DFT results

amorphous Si0.3Ga0.25Zn0.25W0.2O1.825
functional: DFT (r2SCAN)
remark: a learned potential made the glass
static dielectric constant: 8.53

amorphous La0.83Zr0.17O1.585
functional: DFT (r2SCAN)
remark: a learned potential made the glass
static dielectric constant: 27.919

amorphous Si0.41Na0.32Al0.27O1.385
functional: DFT (r2SCAN)
remark: a learned potential made the glass
static dielectric constant: 6.208

amorphous AlLaSiOxNy (Al:La:Si = 62:26:12, O:N = 83:17)
functional: DFT (r2SCAN)
remark: a learned potential made the glass
static dielectric constant: 13.301